Y₂MgIr₃Ge₄ in P-4m2, no. 115; r2SCAN meta-GGA; states at the Fermi level per eV per atom of its element (Y 4d) 0.58; states at the Fermi level per eV per atom of its element (Ir 5d) 0.52; states at the Fermi level per eV per atom of its element (Ge 4s) 0.023; states at the Fermi level per eV per atom of its element (Ge 4p) 0.33
Ag₂AsSe₅ in P1, no. 1; r2SCAN+rVV10; states at the Fermi level per eV per atom of its element (Ag 4d) 0.26; states at the Fermi level per eV per atom of its element (As 4s) 0.018; states at the Fermi level per eV per atom of its element (As 4p) 0.067; states at the Fermi level per eV per atom of its element (Se 4p) 0.57